When orthorhombic AsBa2BiHg in Cmc21 is calculated with r2SCAN+rVV10, the calculated band gap with spin-orbit coupling is 0.00 eV.